Computed values

We ran r2SCAN+U+rVV10 on KMnBr$_{3}$ in No. 62 and found that its total magnetic moment is 0.00 μB/formula unit.